First-principles data

compound  symmetry  case  theory  electronic heat capacity coefficient γ [mJ/(mol K²)]
Co5PtNi2  I4/mmm  -  PBEsol+DMFT  196.72
TiAg2Al  P4/mmm  (110) surface, 4.2 Å film  PBEsol+DMFT  21.716